Simulation summary

Calculations on ScB2 (0001) on a 4H SiC (0001)A substrate, coincidence cell 2 with r2SCAN+rVV10 (remark: this method failed a lab check: work of separation) yield a work of separation of 4.71 J/m².
With r2SCAN+rVV10, we obtain for TiSe2 (0001) on a Ti (0001) substrate a work of separation of 2.55 J/m², a d_min (film–substrate) of 2.48 Å and an interfacial contact potential of 0.802 eV.
Calculations on Au (110) on a Sb2Se3 (100) substrate with r2SCAN+rVV10 (remark: this method failed a lab check: work of separation) yield a work of separation of 0.837 J/m².
Calculations on YOF (0001) on a Pd3P2S8 (0001) substrate with r2SCAN+rVV10 yield a work of separation of 0.120 J/m², a d_min (film–substrate) of 3.07 Å and a dipole-induced potential shift at the interface of 0.0721 eV.
With r2SCAN+rVV10, we obtain for Pm-3m HfIr3(110) on Pm-3m RbAu(110) (remark: this method failed a lab check: work of separation) a work of separation of 1.84 J/m².
Calculations on Bi (01-12) on a BiF3 (010) substrate, coincidence cell 2 with r2SCAN+rVV10 (remark: this method failed a lab check: work of separation) yield a work of separation of 0.324 J/m².
Calculations on Pd (111) in contact with andalusite-structured Al2SiO5 (101) with r2SCAN+rVV10 (remark: this method failed a lab check: a work of adhesion's change between two substrates) yield a work of separation of 0.82 J/m², a work of adhesion W_ad (at most 2γ_metal) of 0.82 J/m² and a contact angle of 125 deg.
Calculations on NbAs2 (10-1) on a V2AlC (0001) substrate with r2SCAN+rVV10 yield a work of separation of 3.32 J/m², a d_min (film–substrate) of 2.37 Å and an interfacial contact potential of 0.06 eV.
With r2SCAN+rVV10, we obtain for Pd (111) in contact with rhombohedral perovskite-structured LaAlO3 (11−20) (remark: this method failed a lab check: a work of adhesion's change between two substrates) a work of separation of 1.37 J/m², a work of adhesion W_ad (at most 2γ_metal) of 1.37 J/m² and a contact angle of 106 deg.
Calculations on MgGeAs2 (110) on a Tl2PtCl6 (100) substrate with r2SCAN+rVV10 yield a work of separation of 0.239 J/m², a d_min (film–substrate) of 2.44 Å and a dipole-induced potential shift at the interface of 0.422 eV.
With r2SCAN+rVV10, we obtain for TiN (100) on a c-BN (100) substrate, coincidence cell 2 (remark: this method failed a lab check: work of separation) a work of separation of 2.73 J/m².
Calculations on Sm (0001) on a TaAs2 (10-1) substrate with r2SCAN+rVV10 yield a work of separation of 2.93 J/m², a d_min (film–substrate) of 2.75 Å and an interfacial contact potential of -1.70 eV.
With r2SCAN+rVV10, we obtain for Li2CN2 (101) on an InSe (0001) (P-6m2) substrate a work of separation of 0.25 J/m², a d_min (film–substrate) of 2.73 Å and a dipole-induced potential shift at the interface of -0.05 eV.
Calculations on ScAl3C3 (0001) on a Ge (111) substrate with r2SCAN+rVV10 yield a work of separation of 1.75 J/m², a d_min (film–substrate) of 2.17 Å and a dipole-induced potential shift at the interface of -2.97 eV.
Calculations on Rh (111) in contact with bismite-structured Bi2O3 (−101) with r2SCAN+rVV10 (remark: this method failed a lab check: a work of adhesion's change between two substrates) yield a work of separation of 1.13 J/m², a work of adhesion W_ad (at most 2γ_metal) of 1.13 J/m² and a contact angle of 125 deg.
Calculations on Pmn21 WTe2(001) on Pa-3 PtAs2(100) with r2SCAN+rVV10 (remark: this method failed a lab check: work of separation) yield a work of separation of 0.468 J/m².
Calculations on SrS2 (112) on a Bi2O2Se (103) substrate with r2SCAN+rVV10 yield a work of separation of 0.81 J/m², a d_min (film–substrate) of 2.41 Å and a dipole-induced potential shift at the interface of -0.44 eV.
Calculations on Pd2B (101) on a La2Si2O7 (011) substrate with r2SCAN+rVV10 (remark: this method failed a lab check: work of separation) yield a work of separation of 1.01 J/m².
Calculations on Pbcn FeAl3Si2(001) on Pnma Ni2Si(001) with r2SCAN+rVV10 yield a work of separation of 3.73 J/m², a d_min (film–substrate) of 2.27 Å and an interfacial contact potential of -0.0389 eV.
With r2SCAN+rVV10, we obtain for P-3m1 ZrS2(0001) on R-3m KLaO2(0001) a work of separation of 0.465 J/m², a d_min (film–substrate) of 3.30 Å and a dipole-induced potential shift at the interface of 3.55 eV.
Calculations on Zr (10-10) on a GeS2 (001) substrate, coincidence cell 2 with r2SCAN+rVV10 (remark: this method failed a lab check: work of separation) yield a work of separation of 3.81 J/m².
Calculations on P63/mmc Cr2AlC(0001) on P42/mnm TaO2(100) with r2SCAN+rVV10 yield a work of separation of 2.86 J/m², a d_min (film–substrate) of 1.96 Å and an interfacial contact potential of 0.35 eV.
With r2SCAN+rVV10, we obtain for Re (0001) in contact with wurtzite-structured ZnO (10−10) (remark: this method failed a lab check: a work of adhesion's change between two substrates) a work of separation of 1.94 J/m², a work of adhesion W_ad (at most 2γ_metal) of 1.94 J/m² and a contact angle of 113 deg.
With r2SCAN+rVV10, we obtain for Fm-3m SnTe(100) on Pnma Cd2GeAs4(001) a work of separation of 0.380 J/m², a d_min (film–substrate) of 2.83 Å and a dipole-induced potential shift at the interface of -0.225 eV.
With r2SCAN+rVV10, we obtain for I41md NbP(103) on R-3m Sb(0001) a work of separation of 0.86 J/m², a d_min (film–substrate) of 2.67 Å and an interfacial contact potential of 0.75 eV.
Calculations on Ta2AlC (0001) on a CaCN2 (11-20) substrate, coincidence cell 3 with r2SCAN+rVV10 (remark: this method failed a lab check: work of separation) yield a work of separation of 1.56 J/m².
Calculations on Au (111) on a ScNi2 (111) substrate with r2SCAN+rVV10 yield a work of separation of 3.37 J/m², a d_min (film–substrate) of 2.67 Å and an interfacial contact potential of 0.65 eV.
With r2SCAN+rVV10, we obtain for TiH2 (101) on a TiAl3 (001) substrate a work of separation of 3.01 J/m², a d_min (film–substrate) of 1.83 Å and an interfacial contact potential of -0.36 eV.
With r2SCAN+rVV10, we obtain for TiGa3 (001) on a TaB2 (0001) substrate a work of separation of 4.68 J/m², a d_min (film–substrate) of 2.63 Å and an interfacial contact potential of -0.50 eV.
Calculations on RuGa2 (111) on a BaMg2Sb2 (10-11) substrate, coincidence cell 2 with r2SCAN+rVV10 yield a work of separation of 1.25 J/m², a d_min (film–substrate) of 2.68 Å and a dipole-induced potential shift at the interface of 1.28 eV.
With r2SCAN+rVV10, we obtain for Ca3GeO (110) on a Ge (111) substrate, coincidence cell 3 a work of separation of 2.39 J/m², a d_min (film–substrate) of 1.85 Å and a dipole-induced potential shift at the interface of -1.35 eV.
Calculations on NdHg (110) on a RbErO2 (10-14) substrate with r2SCAN+rVV10 (remark: this method failed a lab check: work of separation) yield a work of separation of 0.997 J/m².